First-principles data

r2SCAN+rVV10 run on beta-gallium(II) sulfide (P6₃/mmc) finished: size of the S NMR quadrupolar coupling C_Q = 9.51 MHz, highest NQR transition frequency for S = 4.76 MHz
r2SCAN+rVV10 run on Rb₆Au₂OCl₂ (C2/m) finished: size of the Cl NMR quadrupolar coupling C_Q = 1.03 MHz, highest NQR transition frequency for Cl = 0.518 MHz
DFT-r2SCAN run on ThNiAl (P6̄2m) finished: size of the Al NMR quadrupolar coupling C_Q = 2.18 MHz, highest NQR transition frequency for Al = 0.579 MHz
DFT-r2SCAN run on Sr₂Pd₄CuSb₃ (P4̄m2) finished: size of the Cu NMR quadrupolar coupling C_Q = 15.4 MHz, highest NQR transition frequency for Cu = 7.70 MHz
DFT-r2SCAN run on FeSeS (P2₁3) finished: size of the S NMR quadrupolar coupling C_Q = 23.7 MHz, highest NQR transition frequency for S = 11.9 MHz
r2SCAN+rVV10 run on C₁₄H₁₂MnN₂O₆ (P2₁/c) finished: size of the Mn NMR quadrupolar coupling C_Q = 17.7 MHz, highest NQR transition frequency for Mn = 5.32 MHz
DFT-r2SCAN run on Hf₂MoPd (P4/mmm) finished: size of the Mo NMR quadrupolar coupling C_Q = 4.96 MHz, highest NQR transition frequency for Mo = 1.49 MHz, EFG V_zz (Pd) = -9.85 ×10²¹ V/m², palladium electric field gradient (EFG) asymmetry parameter = 0.00, size of the Pd NMR quadrupolar coupling C_Q = 157 MHz, highest NQR transition frequency for Pd = 47.1 MHz
DFT-r2SCAN run on MgTi₂Ir₃ (P4/mmm) finished: size of the Ti NMR quadrupolar coupling C_Q = 2.73 MHz, highest NQR transition frequency for Ti = 0.585 MHz